First-principles data

CrLi4S2Br3 [P-3m1, No. 164] was studied in DFT-r2SCAN, where its volume of the conventional unit cell equals 362.2 Å³, its number of formula units Z equals 2 and its volume per atom equals 18.11 Å³.
Na3TiCl6 [P21/c] was studied in r²SCAN+U, where its unit cell volume equals 459.8 Å³ and its number of formula units Z equals 2.
Within MS1, BiTe (bismuth monotelluride) [P63/mmc, No. 194] is found to have a volume of the unit cell (Z = 2) of 129.1 Å³.
Within rSCAN, rock-salt lead(II) selenide is found to have a unit cell volume (Z = 4) of 235.4 Å³ and a volume per atom of 29.43 Å³.
Within MACE-MPA-0 (machine-learned potential), Pb2Cd2HgSe5 [Cm] is found to have a cell volume (20 atoms) of 680.9 Å³.
AlCo3Sc2 [P63/mmc, No. 194] was studied in DFT-HSE06 (remark: doubtful: a missing or small moment may come from starting with too little spin, or none), where its conventional cell volume equals 165.6 Å³ and its number of formula units Z equals 2.
Sc2YN3 [P21/m, No. 11] was studied in SevenNet-l3i5 (machine-learned potential), where its unit cell volume equals 151.9 Å³ and its number of formula units Z equals 2.
Within DFT-r2SCAN, Al2Ga2Sb3P7 [Imm2, No. 44] is found to have a cell volume V of 659.8 Å³ and a number of formula units Z of 2.
Si7C [Amm2, No. 38] was studied in DFT-r2SCAN, where its unit cell volume (16 atoms) equals 278.7 Å³ and its volume per atom equals 17.42 Å³.
ordered Ta0.5Nb0.5W [Pmmm, No. 47] was studied in DFT-PBE, where its conventional cell volume (4 atoms) equals 68.12 Å³ and its volume per atom equals 17.03 Å³.
Within DFT (LDA), ZrTlCsBr6 [R3, No. 146] is found to have a conventional cell volume (hexagonal axes) of 834.8 Å³ and a number of formula units Z of 3.
In5TlBr6 [C2/m, No. 12] was studied in r²SCAN+rVV10, where its volume of the unit cell equals 847.0 Å³, its number of atoms in the cell equals 24 and its volume per atom equals 35.29 Å³.
Within DFT-r2SCAN, Cd2NaCsSb2 [P-3m1, No. 164] is found to have a conventional cell volume of 197.1 Å³ and a number of formula units Z of 1.
Within r²SCAN+D3(BJ)-ATM, ordered Hf0.5Ti0.5O2 [I41md, No. 109] is found to have a volume of the unit cell of 274.2 Å³ and a number of atoms in the cell of 24.
TaPt2 [I4/mmm] was studied in r²SCAN+SOC, where its unit cell volume (6 atoms) equals 96.71 Å³ and its volume per atom equals 16.12 Å³.
AlV6P [Pm-3, No. 200] was studied in DFT-PBE, where its volume of the conventional unit cell (Z = 1) equals 104.8 Å³.
Heusler AlMnRh2 was studied in DFT-r2SCAN, where its unit cell volume (Z = 4) equals 217.4 Å³ and its volume per atom equals 13.59 Å³.
Al4InP3As2 [I-4m2, No. 119] was studied in DFT-HSE06, where its conventional cell volume equals 448.1 Å³ and its number of formula units Z equals 2.
WGe2 (tungsten digermanide) [I4/mmm, No. 139] was studied in vdW-DF3-opt1, where its volume of the conventional unit cell (6 atoms) equals 89.55 Å³ and its volume per atom equals 14.93 Å³.
Within PBE+D3(BJ), Cd2AsI [R3m, No. 160] is found to have a unit cell volume (hexagonal axes, 12 atoms) of 395.3 Å³.
Sn2Cd2K3Rb [Pm, No. 6] was studied in DFT-r2SCAN, where its cell volume V equals 311.4 Å³, its number of atoms in the cell equals 8 and its volume per atom equals 38.93 Å³.
In4P3Bi [I-42m, No. 121] was studied in DFT-HSE06, where its volume of the conventional unit cell (Z = 2) equals 452.5 Å³.
Sr2SeI2 [C2/m, No. 12] was studied in MACE-MPA-0+D3(BJ) (machine-learned potential), where its cell volume equals 376.4 Å³, its number of formula units Z equals 2 and its volume per atom equals 37.64 Å³.
Within DFT-PBEsol, Ge3Si8C [P3m1] is found to have a unit-cell volume of 228.5 Å³ and a number of atoms in the cell of 12.
Within PBE+D3(BJ), TiW3Se4Te4 [Pmm2, No. 25] is found to have a cell volume V (Z = 1) of 267.5 Å³ and a volume per atom of 22.29 Å³.
RhLi2Ga [P4/mmm] was studied in AM05, where its unit cell volume (4 atoms) equals 53.43 Å³.
Within BEEF-vdW, Zn2Ni3La [P6/mmm, No. 191] is found to have a cell volume V (6 atoms) of 96.19 Å³.
Be16Zn16Te31S [Imm2, No. 44] was studied in HSEsol, where its volume of the conventional unit cell (128 atoms) equals 3141 Å³.
CrMg3S4 [Pm-3m, No. 221] was studied in DFT-r2SCAN, where its unit cell volume (Z = 1) equals 138.1 Å³.
NbK3S4 [I-43m, No. 217] was studied in DFT-r2SCAN, where its cell volume V equals 466.7 Å³ and its number of atoms in the cell equals 16.
Within DFT-r2SCAN, AuTi6As2 [P-62m, No. 189] is found to have a unit cell volume of 149.0 Å³ and a number of formula units Z of 1.
GaNi2Ti3 [P4/mmm, No. 123] was studied in MACE-MPA-0 (machine-learned potential), where its cell volume equals 86.31 Å³ and its number of formula units Z equals 1.